First-principles data

[PET-OMat-S (machine-learned potential)] monoclinic PbGe2Se3 (P21/m): volume of the unit cell (12 atoms) = 330.2 Å³
[DFT (r2SCAN)] tetragonal Ti2CuAu (P4/nmm): cell volume = 124.3 Å³, number of formula units Z = 2
[DFT (PBEsol)] rhombohedral Mg2NF (R-3m): volume of the unit cell (hexagonal axes, Z = 3) = 132.8 Å³
[r²SCAN+U+rVV10] orthorhombic Tl3FeI5 (Pmma): unit cell volume = 665.5 Å³, number of atoms in the cell = 18, volume per atom = 36.97 Å³
[DFT (LDA)] 2H-NbS2: unit-cell volume (Z = 2) = 109.6 Å³
[DFT (r2SCAN)] rhombohedral YHf2Co9 (R-3m): cell volume (hexagonal axes, 36 atoms) = 488.2 Å³, volume per atom = 13.56 Å³
[vdW-DF-cx] orthorhombic K2Pt3Se4 (Fmmm): cell volume = 920.9 Å³, number of formula units Z = 4
[r²SCAN+D4] triclinic (As4S6)(AsCl3)(SCl4) (P1): volume of the unit cell = 535.4 Å³, number of atoms in the cell = 19
[DFT (r2SCAN)] hexagonal HfTi7S8 (P-6m2): volume of the unit cell = 242.8 Å³, number of formula units Z = 1
[DFT (r2SCAN)] rhombohedral CdGe6Si2S (R3m): unit cell volume (hexagonal axes, 30 atoms) = 680.7 Å³
[PET-OMat-S (machine-learned potential)] ThCoZn4 (Cmcm): unit cell volume = 425.6 Å³, number of atoms in the cell = 24, volume per atom = 17.73 Å³
[MACE-MPA-0 (machine-learned potential)] orthorhombic BiSbO3 (Pna21): unit cell volume (Z = 4) = 393.8 Å³
[hybrid DFT (HSE06)] monoclinic Mg3Y4Co2 (P2/m): volume of the conventional unit cell = 215.7 Å³, number of formula units Z = 1
[r²SCAN+rVV10] hexagonal Ta2NiAl3 (P63/mmc): conventional cell volume = 173.9 Å³, number of atoms in the cell = 12
[rVV10] L10 PdZn (P4/mmm): cell volume V (Z = 1) = 29.59 Å³
[MACE-MPA-0 (machine-learned potential)] CuPt-ordered InGaP2 (R3m): volume of the unit cell (hexagonal axes, 12 atoms) = 286.6 Å³
[DFT (PBEsol)] orthorhombic HfZrTi2As2 (Cmcm): unit-cell volume = 408.3 Å³, number of atoms in the cell = 24
[PET-OMAD-S (machine-learned potential)] tetragonal Ga3AlSb4 (P-4m2): unit cell volume = 229.3 Å³, number of formula units Z = 1
[DFT (PBE)] B2 SmZn: cell volume (Z = 1) = 48.12 Å³
[DFT (PBE)] orthorhombic W2MoGe6 (C222): cell volume V = 281.2 Å³, number of formula units Z = 2, volume per atom = 15.62 Å³
[DFT (PBEsol)] tetragonal Rb2K2Na4Se3S (I4mm): unit cell volume = 688.0 Å³, number of formula units Z = 2
[hybrid DFT (HSE06)] rhombohedral ordered Ga1.5Al0.5O3 (R-3): volume of the conventional unit cell (hexagonal axes, 60 atoms) = 575.8 Å³
[PET-OMat (a learned potential that was trained on PBE), at its own relaxed structure and not DFT's] α-PdSn2: unit-cell volume = 1080 Å³, number of formula units Z = 16
[r²SCAN+rVV10] orthorhombic GeNb4Te4 (Pbam): volume of the conventional unit cell = 958.7 Å³, number of formula units Z = 4
[r²SCAN+rVV10] tetragonal Cs2TaOI5 (I4mm): unit cell volume = 739.1 Å³, number of formula units Z = 2, volume per atom = 41.06 Å³
[PET-OMat-S (machine-learned potential)] monoclinic TiTaCo2Al2 (Pm): unit-cell volume (6 atoms) = 84.54 Å³
[BLYP+D3(BJ)] Ba2ZnSeO6 (Fm-3m): unit cell volume (Z = 4) = 539.1 Å³, volume per atom = 13.48 Å³
[MACE-MPA-0 (machine-learned potential)] BaSr2La4O9 (R3): volume of the unit cell (hexagonal axes) = 923.1 Å³, number of formula units Z = 3, volume per atom = 19.23 Å³
[hybrid DFT (HSE06)] Mg2Nb2Se7 (C2/m): unit-cell volume = 628.3 Å³, number of atoms in the cell = 22
[r²SCAN+D3(BJ)-ATM] triclinic Mg2Zn3S2O3 (P1): cell volume (Z = 1) = 146.4 Å³
[DFT (PBEsol)] tetragonal Sc5Pt4Ga (P4/mmm): cell volume V (Z = 1) = 175.3 Å³
[DFT (r2SCAN)] triclinic RbRu(HF2)F4 (P1): volume of the unit cell = 137.3 Å³, number of formula units Z = 1